Simulation summary

formula; symmetry; system; method; remark; result
RhPtNiAl3; P4mm; (110) surface, 4.1 Å film; PBEsol; -; density of states within about 0.2 eV of the Fermi level 0.683 states/eV per atom
C₁₄H₁₆N₂O₆Zn; P1̄; -; r2SCAN+rVV10; -; "elastic constant (C44) 9.7 GPa; elastic constant (C55) 14.9 GPa; elastic constant (C66) 7.9 GPa; elastic constant (C14) 7.6 GPa; elastic constant (C15) -11.7 GPa; elastic constant (C16) -10.6 GPa"
Ag₂Zn₃Ga; P1̄; -; r2SCAN; -; "electrons per atom (filled shells, Ag 4d) 9.8; band centre from the Fermi level (filled shells, Ag 4d) -5.60 eV; electrons per atom (filled shells, Zn 3d) 10; band centre from the Fermi level (filled shells, Zn 3d) -7.94 eV; electrons per atom (filled shells, Ga 4s) 1.6; band centre from the Fermi level (filled shells, Ga 4s) -6.77 eV"
V₂Ni₃; Cmcm; -; r2SCAN; -; states at the Fermi level 0.70 per eV per atom
YPtSn; Pnma; -; r2SCAN; metallic, and in good metals electrons carry most of the heat; "bulk over shear modulus 2.56; longitudinal sound speed 4.20 km/s; transverse sound speed 2.13 km/s; mean sound speed 2.39 km/s; Debye temperature 254 K; minimum lattice thermal conductivity 0.60 W/(m K)"
CrPd₆Pt₂; P1̄; -; r2SCAN; -; highest NQR line (Cr) 1.03 MHz
3R delafossite YCuO₂; -; -; r2SCAN; -; volume 15 Å³/atom
Ca₂GeSe₄; Ama2; -; TASK; -; hole mass (harmonic mean over directions) 1.165 m_e